Calculations on indium gallium sulfide (InGa₂S₃) in #58 with r2SCAN+rVV10 yield a conventional cell volume (Z = 4) of 547.0 Å³.